At the r2SCAN meta-GGA level, Ga1 Pt1 Sr1 in No. 62 shows an imaginary part of the interband dielectric function at 0.5 eV of 64, an imaginary part of the interband dielectric function at 0.75 eV of 41, an imaginary part of the interband dielectric function at 1 eV of 30, an imaginary part of the interband dielectric function at 1.25 eV of 18, an imaginary part of the interband dielectric function at 1.5 eV of 13 and an imaginary part of the interband dielectric function at 2 eV of 14.
At the HSE06 hybrid DFT level, O9 V4 Zn2 in No. 2 shows a calculated smallest valence-to-conduction band separation at the same k-point of 0.70 eV.
At the r2SCAN meta-GGA level, Ca1 Ge3 V1 in No. 194 shows a DOS(E_F) of 0.38 per eV per atom.
According to r²SCAN+rVV10, the Au (111)–Al-terminated V2AlC (0001) interface (remark: this method failed its lab check) has a work of separation of 3.07 J m⁻², a work of adhesion (capped at twice the metal surface energy) of 2.45 J m⁻² and a θ_c of 0 °.
At the r²SCAN with spin–orbit coupling level, electrons in Cd3Se2S in Cc shows a thermoelectric power (TEP) at room temperature with doping of 1e+18 per cubic centimetre of -223 μV K⁻¹, a thermoelectric power (TEP) at room temperature with doping of 1e+19 per cubic centimetre of -77 μV K⁻¹ and a thermoelectric power (TEP) at room temperature with doping of 1e+20 per cubic centimetre of -22 μV K⁻¹.
At the PET-OMat-S (machine-learned potential) level, MoC in P63/mmc (on the lattice of MoN) shows an incompressibility of 397 GPa.
At the r2SCAN meta-GGA level, VCrP4 in Cm shows a shear modulus of 134 GPa, a Young's modulus (Y) of 314 GPa, a lateral contraction ratio ν of 0.17, a ρ of 4.78 g/cm³, a modulus of hydrostatic compression of 160 GPa and a universal elastic anisotropy (A_U) of 0.15.
At the r²SCAN with spin–orbit coupling level, selenium disulfide (SeS2) in No. 5 shows a VB spin splitting of 120 meV and an energy separation of the spin-split conduction bands of 35 meV.